r²SCAN gives SrNbH₅ (Pnnm) a formation energy per atom of -0.4 eV atom⁻¹. r2SCAN+U predicts that MnSb₂O₆ (P3̄1m) has a formation energy per atom of -1.8 eV atom⁻¹. r2SCAN+rVV10 predicts that KBi (P21/c) has a formation energy per atom of -0.5 eV atom⁻¹. r²SCAN gives MgIr₂Sn₂ (Pmmn) a formation energy per atom of -0.4 eV atom⁻¹. r2SCAN+rVV10 predicts that Cs2VTe3 (Cmcm) has a formation energy per atom of -0.9 eV atom⁻¹. r2SCAN+U gives Al₂V₄O₉ (C2/c) a formation energy per atom of -2.8 eV atom⁻¹. GGA-PBEsol predicts that TiMoPtCu (Pmmm) has a formation energy per atom of -0.3 eV atom⁻¹. r2SCAN+D3(BJ) predicts that NbW3S3Se5 (P3m1) has a formation energy per atom of -0.8 eV atom⁻¹. r²SCAN predicts that BaPd₃O₄ (Pm3̄n) has a formation energy per atom of -1.2 eV atom⁻¹. r²SCAN gives LaCoGa₃ (I4mm) a formation energy per atom of -0.5 eV atom⁻¹. r2SCAN+rVV10 predicts that RbKAgBi (Ama2) has a formation energy per atom of -0.4 eV atom⁻¹. SOGGA11 predicts that YSc₂Al₂N₅ (I4/mmm) has a formation energy per atom of -1.3 eV atom⁻¹. r²SCAN gives ThFe₂GeC (P6₃/mmc) a formation energy per atom of -0.2 eV atom⁻¹. HSE predicts that Rb₂KCu₃AsP (R3m) has a formation energy per atom of -0.4 eV atom⁻¹. SevenNet-l3i5 (machine-learned potential) gives TiNb₂Ru₄Al (R3̄m) (R3̄m configuration, 50% heteroatomic pairs) a formation energy per atom of -0.5 eV atom⁻¹. r2SCAN+rVV10 gives LaCuPI (R3̄m) a formation energy per atom of -1.2 eV atom⁻¹.